First-principles data

rhombohedral Mn3NbHf2 (R-3m, no. 166) by DFT-PBEsol -> conventional cell volume (hexagonal axes) 270.5 Å³, number of atoms in the cell 18
cubic MgS (I-43m, no. 217) by LAK -> conventional cell volume 452.3 Å³, number of formula units Z 8, volume per atom 28.27 Å³
orthorhombic BOF (Cmc21, no. 36) by r²SCAN+rVV10 -> unit-cell volume 117.4 Å³, number of atoms in the cell 12, volume per atom 9.780 Å³
BAlAsSb (P3m1) by revPBE -> volume of the unit cell 86.92 Å³, number of atoms in the cell 4
trigonal Ga4NAs3 (P3m1, no. 156) by DFT-PBEsol -> cell volume (Z = 1) 158.0 Å³
Sr2TiSnO6 (Fm-3m) by rigid-ion Morse (force field) -> unit cell volume (40 atoms) 509.4 Å³, volume per atom 12.74 Å³
RuCuTi2 (Fm-3m) by DFT-PBEsol -> unit cell volume 224.9 Å³, number of atoms in the cell 16
B1 HfN by DFT-r2SCAN (remark: doubtful: two programs disagree under PBEsol) -> unit cell volume 91.81 Å³, number of atoms in the cell 8
monoclinic FeMnGe4 (Cm, no. 8) by DFT-r2SCAN -> volume of the conventional unit cell (12 atoms) 186.4 Å³
rock-salt BaTe (Fm-3m) by PBE+D3(BJ) -> cell volume V (8 atoms) 341.0 Å³, volume per atom 42.63 Å³
rhombohedral Sr2Na5N (R-3m, no. 166) by DFT-r2SCAN -> volume of the conventional unit cell (hexagonal axes) 844.8 Å³, number of formula units Z 3, volume per atom 35.20 Å³
Sn3GeTe4 (R3m) by PET-MAD-S 1.6 (machine-learned potential) -> volume of the conventional unit cell (hexagonal axes, 24 atoms) 771.5 Å³
orthorhombic RhZrAs (Pnma, no. 62) by DFT-PBEsol -> unit cell volume 193.7 Å³, number of atoms in the cell 12, volume per atom 16.14 Å³
rhombohedral Zr8N5 (R-3m, no. 166) by DFT-r2SCAN -> unit cell volume (hexagonal axes, Z = 3) 583.4 Å³
orthorhombic LaSrSi2 (Pmc21, no. 26) by DFT-HSE06 -> conventional cell volume 210.7 Å³, number of formula units Z 2
monoclinic UMnTl2Te4 (P2/m, no. 10) by r²SCAN+rVV10 -> cell volume V (8 atoms) 259.8 Å³